Computed values

We ran GGA-PBEsol on the (10-10) surface plane of Ag2LaLiP2 (P-3m1) (14.8 Å film) and found that its surface electron affinity (EA) is 4.53 eV.

We ran r2SCAN+rVV10 on a 2D slab of Te2As2S (two layers, parallel, Te over S) and found that its electron affinity (EA) is 3.97 eV.

When the (100) surface plane of elpasolite YNaRb2F6 (Fm-3m) (terminated by a half layer of Rb2F2 over NaYF4, from the bulk band edges) is calculated with HSE, the surface electron affinity (EA) is -0.35 eV.

We ran HSE on the (11-20) surface plane of HgGeSe (P3m1) (3.9 Å film) (remark: doubtful: this k-mesh is coarse for a metal) and found that its surface electron affinity (EA) is 3.68 eV.

When the (110) surface of MgCdSi2P4 (I-4) (ending in P over CdSi, from the bulk band edges) is calculated with r²SCAN, the surface electron affinity (EA) is 4.07 eV.

When the (010) surface plane of beta-platinum dioxide (Pnnm) (terminated by O over Pt, from the bulk band edges) is calculated with HSE, the surface electron affinity (EA) is 6.22 eV.

We ran HSE on the (101) surface plane of Ta2La2SrN6 (I4/mmm) (terminated by TaN over N, from the bulk band edges) and found that its surface electron affinity (EA) is 2.99 eV.

We ran HSE on the (11-20) surface plane of K2RbI3 (P-3m1) (12.6 Å film) and found that its surface electron affinity (EA) is 1.59 eV.

We ran r²SCAN on the (100) surface plane of ZnCu2SiTe2Se2 (Fmm2) (terminated by a half layer of Cu over Se, from the bulk band edges) and found that its surface electron affinity (EA) is 4.61 eV.

We ran r²SCAN on the (010) surface plane of Rb4P2S6·6H2O (P2_1/c) (terminated by 2 H (out of SH2) over O (out of RbO), Rb (out of RbO), S (out of SH2), Rb, H, HO, S, O, S, H, H, 2 P, H, H, S, O, S, HO, H, Rb, SH2, RbO, RbO, SH2 and Rb, from the bulk band edges) and found that its surface electron affinity (EA) is 1.51 eV.

We ran GGA-PBEsol on the (010) surface of RbHg2InTe4 (I222) (13.2 Å film) and found that its surface electron affinity (EA) is 3.85 eV.

When the (101) surface plane of chalcopyrite ZnGeSb2 (terminated by a half layer of Sb over Zn, Sb and Ge, from the bulk band edges) is calculated with r2SCAN+rVV10, the surface electron affinity (EA) is 3.99 eV.

We ran HSE on the (111) surface plane of Cs3PuO4(OH)2·3H2O (C2/c) (terminated by H (out of OH) over O (out of OH), H (out of OH), CsH, H, O (out of OH) and H, from the bulk band edges) and found that its surface electron affinity (EA) is 1.94 eV.

When the (111) surface plane of Al4CdO7 (C2/c) (terminated by Cd over Al, from the bulk band edges) is calculated with HSE, the surface electron affinity (EA) is 3.76 eV.

We ran r²SCAN on the (10-10) surface plane of GaBiTeO6 (P312) (terminated by Ga over 2 O, from the bulk band edges) and found that its surface electron affinity (EA) is 3.85 eV.

When the (10-11) surface plane of Ca2BaSe3 (P-3m1) (terminated by a half layer of Ba over Se, from the bulk band edges) is calculated with r2SCAN+rVV10, the surface electron affinity (EA) is 2.04 eV.

We ran r²SCAN on the (021) surface of Li2ZnSiO4 (P21/c) (ending in 2 Li over 2 O, from the bulk band edges) and found that its surface electron affinity (EA) is 1.87 eV.

We ran GGA-PBEsol on a (001)-oriented slab of PbBa4At4 (about 11 Å thick (on the ordered crystal's own axes), with Br for the outermost At) and found that its electron affinity (EA) is 2.41 eV.

When the (100) surface plane of Zr2MgO5 (Cmcm) (terminated by Zr2MgO5 over Zr2MgO5, from the bulk band edges) is calculated with r²SCAN, the surface electron affinity (EA) is 1.60 eV.

We ran HSE on the (010) surface plane of Zn2SrK2S4 (C2/m) (6.0 Å film) and found that its surface electron affinity (EA) is 0.86 eV.

We ran r2SCAN+U on the (1-12) surface plane of sodium ferrate(IV) (Na4FeO4) (P-1) (terminated by O (out of Na4O4) over Na (out of Na2FeO2), NaFeO2 (out of Na2FeO2), Na4O3 (out of Na4O4) and Na2FeO2, from the bulk band edges) and found that its surface electron affinity (EA) is 3.39 eV.

When the (31-1) surface plane of Hf3Ba2O8 (C2/m) (terminated by O over O and Hf, from the bulk band edges) is calculated with HSE, the surface electron affinity (EA) is 1.17 eV.

We ran r²SCAN on the (010) surface plane of BeGeAsP (Cc) (terminated by GeAs over BeP, from the bulk band edges) and found that its surface electron affinity (EA) is 4.32 eV.

When the (0001) surface of Ca2Hf7O16 (R-3) (ending in 3 O over 3 Hf, from the bulk band edges) is calculated with HSE, the surface electron affinity (EA) is 1.28 eV.